Calculated properties

monoclinic NaGeSe2 (P2/m, No. 10) / r²SCAN+rVV10 / energy above hull (E_hull): 10 meV atom⁻¹ / cohesive energy per atom: 3.39 eV atom⁻¹ / density: 4.06 g/cm³
monoclinic Zr2Pt3Se10 (C2/m, No. 12), two-dimensional structure, N = 2 layers / SG4 / CBM depth below vacuum: 4.6 eV
trigonal Sr2Zn2O2SeS (P3m1, No. 156) / r²SCAN / c_v at 298 K: 0.397 J/(g K)
Pt (001)/MgO (001) interface / r²SCAN+rVV10 (remark: this method failed a lab check: a work of adhesion's change between two substrates) / work of separation: 1.08 J m-2 / W_adh (upper limit 2 × metal surface energy): 1.08 J m-2 / contact angle: 125 degrees [lab value: Pt on MgO: work of adhesion = 1.51 J/m² ((100) face, solid metal particles, ultrahigh vacuum, GISAXS particle shape)]
triclinic ZnYGaSe2STe (P1, No. 1), lattice parameters set to ZnInGaSe2STe values / HISS / wavenumber of the lowest-lying optical phonon at the Brillouin zone centre (negative if imaginary): 49.60 1/cm
Ag (110)/trigonal SiO2 (01-11) interface / r²SCAN+rVV10 / closest atomic contact across the interface: 2.17 Å / interface dipole potential: -1.08 eV
beta-NaTiP2O7 / r²SCAN+U / valence-band effective DOS at 300 K: 8.5e+20 per cm³ / splitting between the top valence band and the next same-spin band: 0.00 eV / absolute VBM↑–VBM↓ separation: 2.64 eV
orthorhombic LiCeGe2 (Pnma, No. 62) / r²SCAN / L*: 74 / colour parameter a*: 0.00 / color parameter b*: -1 / C* value in CIELAB color space: 1
Ge2Sb4Se3Te5 (Cm), Bi substituting for Te (site 5 of 5), 1 in 15 / PET-OMat-S (machine-learned potential) (remark: doubtful: it includes the strain energy of another functional's geometry) / substitution energy: 0.6 eV
orthorhombic La2CoPt (Amm2, No. 38) / r²SCAN / bulk modulus K: 63 GPa
orthorhombic Sr2MnHfS5 (Cmc2_1, No. 36) / r²SCAN / average QTAIM charge of Sr: 1.55 e / average QTAIM charge of Mn: 1.18 e / average QTAIM charge of Hf: 2.26 e / average QTAIM charge of S: -1.31 e
trigonal Ti3MoAl2 (P-3m1, No. 164) / r²SCAN / bulk modulus K: 146 GPa
CsCd4As3 (P4/mmm) / PET-OMAD-S (machine-learned potential) / bulk modulus K: 29 GPa
monoclinic CaAu2Sn3 (C2/m, No. 12) / r²SCAN / imaginary part of the dielectric constant due to interband transitions at 3 eV: 14 / imaginary part of the dielectric constant due to interband transitions at 5 eV: 4.8
orthorhombic K3AsS4 (Pnma, No. 62) / r²SCAN+rVV10 / calculated band gap E_g: 2.5 eV
(Al0.875Y0.125)2O3 (R-3c, No. 167), random solid solution / HSE06 / calculated SOC-corrected band gap: 6.84 eV
cubic Fr2AuSbCl6 (Fm-3m, No. 225) / r²SCAN+rVV10 / electron density-of-states effective mass: 0.70 m_0 / conduction band effective density of states N_c at 300 K: 1.5e+19 per cm³ / gap to the next-higher conduction band: 2.73 eV / effective mass of holes: 0.32 m_0 / m*_DOS,h: 0.95 m_0 / valence-band effective DOS at 300 K: 2.3e+19 per cm³
Sb4Te2S (R-3m) / r²SCAN+rVV10 / volume per atom: 31 Å³ per atom
hexagonal Zr6PtIn2 (P-62m, No. 189) / r²SCAN / volume per atom: 22 Å³ per atom
La4Mg3Co2 (P2/m), (001) surface / r²SCAN / specific surface energy: 0.7 J m-2
rhombohedral ScZrMnNi3 (R3m, No. 160) / r²SCAN / L*: 80 / colour parameter a*: -1 / color parameter b*: 3 / C* value in CIELAB color space: 3
cubic MgMo2O4 (Fd-3m, No. 227) / PBEsol+U / static relative permittivity: 9
orthorhombic HAlS2 (Pmn2_1, No. 31) / r²SCAN+D3(BJ) / absorption edge at α = 10 μm⁻¹: 4.860 eV / real part of the complex refractive index at 193 nm: 2.728 / imaginary refractive index (193 nm): 1.284
tetragonal Ca2NiPt3Si4 (P-4m2, No. 115) / r²SCAN / bulk modulus K: 134 GPa